Calculated properties

When ordered ZrTiGe0.5Si0.5 (P4mm, tetragonal) (+1% equibiaxial strain in (001)) is calculated with DFT (r2SCAN), the electronic density of states near the Fermi level (within about 0.2 eV) is 0.833 states/eV per atom, the E_strain is 2.964 meV per atom and the average in-plane normal stress (+ tensile, − compressive) is 2.591 GPa. When amorphous Nb0.78Si0.15Ti0.07Ox is calculated with r²SCAN+rVV10 (remark: a learned potential made the glass; the cells have voids), the average Born effective charge of Nb is 6.09 e, the average Born effective charge of O is -2.40 e, the average Born effective charge of Si is 4.23 e and the average Born effective charge of Ti is 5.05 e.